Computed values

HSE06 run on SrCa3S4 (P4/mmm), -0.75% uniaxial strain along [110] finished: lowest optical phonon frequency at Γ (imaginary shown as negative) = 74.89 1/cm
r²SCAN+rVV10 run on alpha-lithium amidotrihydroborate finished: modulus of rigidity = 11.4 GPa, modulus of elasticity = 29.0 GPa, Poisson's coefficient ν = 0.27, density = 1.05 g cm⁻³, B = 20.7 GPa, universal elastic anisotropy (AU) = 1.2
r²SCAN+rVV10 run on AuSbTe (C2/c) finished: average electron effective mass = 0.27 m_e
PBEsol run on HfWSi (Pnma), Ni-for-Si substitution (Ni_Si), sublattice concentration 1/8 finished: energy of substitution = 1.4 eV
r²SCAN run on Y₄CoGe₈ (Pmm2) finished: yttrium 4d occupation number per atom = 2.2, mean energy of the filled yttrium 4d states measured from the Fermi level = -2.47 eV, cobalt 3d occupation number per atom = 8.0, mean energy of the filled cobalt 3d states measured from the Fermi level = -1.85 eV, germanium 4s occupation number per atom = 1.4, mean energy of the filled germanium 4s states measured from the Fermi level = -8.39 eV
r²SCAN run on Sc₄Se₃S (Cmmm) finished: T_lum (film thickness 10 nm) = 65 %, spectral extent of optical hyperbolicity = 0.00 eV, interband ε2 averaged over 800–2500 nm = 23
r²SCAN run on LaZn3P3 (P63/m) (remark: has imaginary modes; without LO-TO splitting) finished: top zone-centre optical mode = 346 1/cm
r²SCAN run on Na3Pd3Cd2 (P-62m) finished: perceptual lightness L* = 80, CIELAB red-green coordinate a* = 1, CIELAB yellow-blue coordinate b* = -1, chroma in the CIE L*a*b* colour space = 1
r²SCAN run on Mg₂PtIn (P6₃/mmc), (11-20) slab finished: E_surf = 1.1 J m⁻²
r²SCAN run on TlInW₂O₈ (C2/c) finished: energy above hull (E_hull) = 0.0 meV/atom, E_coh per atom = 5.68 eV per atom, density = 8.71 g cm⁻³, formation energy with SOC = -2.056 eV per atom
r²SCAN shifted to the HSE06 gap+SOC run on CsBiMgTe₃ (P2₁/m) finished: calculated excess of the optical onset over the energy gap = 0.16 eV, direct absorption onset at α = 10 μm⁻¹ = 1.64 eV, optical absorption coefficient for vertical transitions at a wavelength of 589 nm = 15 per μm, photovoltaic efficiency limit of a 0.5 μm film from direct optical transitions = 28.3 %
r²SCAN+U run on Ca₂RhPuO₆ (P2₁/c) finished: local magnetic moment on Rh = -0.07 μB, local magnetic moment on Pu = 2.90 μB
r²SCAN run on MoCr2 (Fd-3m), dilute Cu solute finished: ΔH_sol(Cu) = 0.18 eV, enthalpy of solution of Cu at saturation = 0.18 eV, V(cell with one Cu solute) − V(pristine cell) = -0.4 Å³, change in heat of solution ΔH_sol on going from the elemental reference to saturation = 0.00 eV
r²SCAN run on SrCu2(TeO3)2Cl2 (P21) finished: energy above hull (E_hull) = 0.0 meV/atom, E_coh per atom = 4.01 eV per atom, density = 4.88 g cm⁻³, formation energy with SOC = -1.406 eV per atom
HSE06 run on Ga₂Al₂P₃Sb (P3m1) finished: E_form = -0.5 eV per atom
r²SCAN run on Mo₃NiB₃ (Cmcm) finished: electrical resistivity along the a axis at room temperature = 29 uOhm cm, electrical resistivity along the b axis at room temperature = 21 uOhm cm, electrical resistivity along the c axis at room temperature = 22 uOhm cm